* tilasite (CaMg(AsO₄)F), N dopant on an O site, site 8f at 0.11 0.22 0.62: r2SCAN with HSE06 band edges transition level above valence band (0/-1) 2.93 eV, transition level below conduction band (0/-1) 3.39 eV
* rhombohedral Ca3SiO5 (space group R3m), O vacancy, site 3a at 0 0 0.94: DD-RSH-CAM (remark: further charges may be stable; The perfect crystal gains by a distortion that a defect or a carrier set off in another calculation, so it is probably unstable at 0 K, and these numbers are for the undistorted form) transition level above valence band (+2/+1) 4.51 eV, transition level below conduction band (+2/+1) 2.15 eV, transition level above valence band (+1/0) 5.70 eV, transition level below conduction band (+1/0) 0.96 eV
* zinc-blende CdTe (space group F-43m), I on Te's site: DFT-HSE06 (remark: further charges may be stable) transition level above valence band (+1/0) 1.56 eV, transition level below conduction band (+1/0) 0.01 eV; vs lab value: CdTe (F-43m): defect level below the conduction band 14.8 meV (for I, donor, Te site, Hall effect), defect level below the conduction band 14 meV (for I, donor, Te site, photoluminescence)
* La₂SiO₄Se (space group Pbcm, orthorhombic), H interstitial: r2SCAN with HSE06 band edges (remark: further charges may be stable) transition level above valence band (+1/-1) 1.85 eV, transition level below conduction band (+1/-1) 1.90 eV
* stannite copper magnesium tin sulfide, N dopant on a S site: DD-RSH-CAM transition level above valence band (0/-1) 1.49 eV, transition level below conduction band (0/-1) 0.59 eV
* β-silicon nitride, defect pair of a B dopant on a Si site and a Si antisite on the N site: PBE0 (remark: B_Si–Si_N(0) can rearrange into a lower defect; B_Si–Si_N can rearrange into a lower defect) transition level above valence band (+1/0) 2.06 eV
* m-zirconium oxide, defect pair of a Ge dopant on a Zr site and a Ge dopant on a Zr site: DFT-HSE06 transition level above valence band (+1/0) 0.73 eV, transition level below conduction band (+1/0) 4.47 eV, transition level above valence band (0/-2) 3.70 eV, transition level below conduction band (0/-2) 1.51 eV, transition level above valence band (-2/-4) 4.11 eV, transition level below conduction band (-2/-4) 1.09 eV
* K₂SrP₄O₁₂ (space group I4̄, tetragonal), N dopant on an O site, site 8g at 0.05 0.8 0.57: DFT-HSE06 transition level above valence band (+1/0) 0.17 eV, transition level below conduction band (+1/0) 7.47 eV, transition level above valence band (0/-1) 2.73 eV, transition level below conduction band (0/-1) 4.92 eV
* baddeleyite-type hafnium dioxide, defect pair of a S dopant on an O site and a vacant O site: DFT-HSE06 (remark: S_O–v_O(+6) is lower with its parts further apart; S_O–v_O(+6) has rearranged away from the named sites; S_O–v_O(+6) may not be converged; the host may rearrange around S_O–v_O(+6); a level of S_O–v_O may be missing) transition level above valence band (+6/+4) 0.67 eV, transition level below conduction band (+6/+4) 5.02 eV
* YWN₃ (space group P2₁/m, monoclinic), Mn dopant on a W site: DFT-HSE06 transition level above valence band (+1/0) 0.03 eV, transition level below conduction band (+1/0) 2.36 eV, transition level above valence band (0/-1) 0.76 eV, transition level below conduction band (0/-1) 1.62 eV, transition level above valence band (-1/-2) 1.31 eV, transition level below conduction band (-1/-2) 1.07 eV
* alpha-quartz silicon dioxide (space group P3₂21, trigonal), oxygen divacancy: DFT-HSE06 transition level above valence band (0/-1) 7.33 eV, transition level below conduction band (0/-1) 0.46 eV
* zinc antimonite (space group P4₂/mbc, tetragonal), interstitial O: r2SCAN with HSE06 band edges (remark: further charges may be stable) transition level above valence band (+2/0) 1.14 eV, transition level below conduction band (+2/0) 2.49 eV, transition level above valence band (0/-2) 2.15 eV, transition level below conduction band (0/-2) 1.47 eV
* A-type lanthanum(III) oxide, W dopant on a La site: DFT-HSE06 transition level above valence band (+3/+2) 3.17 eV, transition level below conduction band (+3/+2) 2.11 eV, transition level above valence band (0/-1) 4.21 eV, transition level below conduction band (0/-1) 1.06 eV, transition level above valence band (-1/-3) 4.61 eV, transition level below conduction band (-1/-3) 0.67 eV
* SiSeS (space group P2₁/c, monoclinic), H interstitial: r2SCAN+rVV10 with HSE06 band edges transition level above valence band (+1/-1) 1.95 eV, transition level below conduction band (+1/-1) 1.75 eV
* ordered CdSn₀.₅Ge₀.₅P₂ (space group I4̄, tetragonal), vacant P site: DFT-HSE06 transition level above valence band (+1/0) 0.60 eV, transition level below conduction band (+1/0) 0.80 eV, transition level above valence band (0/-1) 0.87 eV, transition level below conduction band (0/-1) 0.53 eV
* ordered AgInSe₁.₅S₀.₅ (space group C2, monoclinic), F dopant on a Se site, site 2a at 0 0.76 0: r2SCAN+rVV10 with HSE06 band edges transition level above valence band (+1/0) 1.15 eV, transition level below conduction band (+1/0) 0.01 eV
* Zr3O3N2 (space group Cm), interstitial Zr: r2SCAN with HSE06 band edges (remark: further charges may be stable) transition level above valence band (+4/+3) 2.32 eV, transition level below conduction band (+4/+3) 1.56 eV, transition level above valence band (+3/+2) 2.59 eV, transition level below conduction band (+3/+2) 1.29 eV
* bromellite (beryllia), oxygen divacancy: DFT-HSE06 (remark: v_O–v_O(+4) may not be converged) transition level above valence band (+4/+2) 2.82 eV, transition level below conduction band (+4/+2) 6.75 eV
* Ba₃Sn₂ (space group P4₃2₁2, tetragonal), In dopant on a Sn site: DFT-HSE06 transition level above valence band (+1/0) 0.19 eV, transition level below conduction band (+1/0) 0.57 eV, transition level above valence band (0/-1) 0.35 eV, transition level below conduction band (0/-1) 0.40 eV
* tetragonal scheelite BiVO4 (space group I41/a), Bi vacancy: r2SCAN with HSE06 band edges transition level above valence band (+3/+2) 0.34 eV, transition level below conduction band (+3/+2) 2.95 eV
* β-gallia (space group C2/m, monoclinic), defect pair of a Be dopant on a Ga site and a Ti dopant on a Ga site: PBE0 transition level above valence band (+1/0) 1.05 eV, transition level above valence band (0/-1) 4.45 eV
* SrAg2SiS4 (space group I222), P on Si's site: DFT-HSE06 transition level above valence band (+1/-1) 1.00 eV, transition level below conduction band (+1/-1) 0.71 eV
* spinel magnesium orthosilicate, Li dopant on a Mg site: DD-RSH-CAM (remark: further charges may be stable) transition level above valence band (0/-1) 2.66 eV, transition level below conduction band (0/-1) 6.52 eV
* Mg₂GaPN₄ (space group Pmn2₁, orthorhombic), Si dopant on a Ga site: DD-RSH-CAM (remark: further charges may be stable) transition level above valence band (+1/-1) 4.01 eV, transition level below conduction band (+1/-1) 0.90 eV
* Cu₂GaBS₄ (space group I4̄, tetragonal), F dopant on a S site: r2SCAN with HSE06 band edges (remark: further charges may be stable) transition level above valence band (+1/-1) 1.30 eV, transition level below conduction band (+1/-1) 1.78 eV
* MgB₂C₂ (space group Cmce, orthorhombic), vacant B site, site 8f at 0 0.09 0.22: r2SCAN with HSE06 band edges (remark: further charges may be stable) transition level above valence band (-1/-2) 1.68 eV, transition level below conduction band (-1/-2) 0.21 eV, transition level above valence band (-2/-3) 1.88 eV, transition level below conduction band (-2/-3) 0.01 eV
* strontium gallium tantalate (space group I4/m, tetragonal), vacant Ta site: r2SCAN with HSE06 band edges transition level above valence band (-4/-5) 1.98 eV, transition level below conduction band (-4/-5) 3.69 eV
* Ba2CaC6O6N6 (space group R-3), K on Ba's site: DFT-HSE06 (remark: further charges may be stable) transition level above valence band (0/-1) 0.61 eV, transition level below conduction band (0/-1) 5.42 eV
* molybdic oxide (space group Pna2₁, orthorhombic), S dopant on an O site, site 4a at 0.2 0.29 0.46: DFT-HSE06 (remark: further charges may be stable) transition level above valence band (+4/+2) 2.51 eV, transition level below conduction band (+4/+2) 0.57 eV, transition level above valence band (+2/0) 2.60 eV, transition level below conduction band (+2/0) 0.47 eV
* C₇H₁₄N₂O₄ (space group P1̄, triclinic), F dopant on an O site, site 2i at 0.37 0.53 0.31: DFT-HSE06 transition level above valence band (+1/-1) 4.13 eV, transition level below conduction band (+1/-1) 1.85 eV
* vanadium oxyphosphate (space group P4/n, tetragonal), F dopant on an O site, site 8g at 0.05 0.73 0.78: r2SCAN+rVV10 with HSE06 band edges (remark: further charges may be stable) transition level above valence band (+1/0) 2.11 eV, transition level below conduction band (+1/0) 0.99 eV
* Bi₂Si₃O₉ (space group P6₃/m, hexagonal), interstitial O: DD-RSH-CAM (remark: further charges may be stable) transition level above valence band (0/-1) 2.50 eV, transition level below conduction band (0/-1) 4.13 eV, transition level above valence band (-1/-2) 3.75 eV, transition level below conduction band (-1/-2) 2.89 eV